First-principles data

With r²SCANh, we obtain for Cu16Zn8SnGe7S32 [P-42m] a total spin moment of 0.00 μB/formula unit.

With DFT-r2SCAN, we obtain for Hf2Nb2C3 [R-3m] a net magnetic moment of 0.00 μB per formula unit.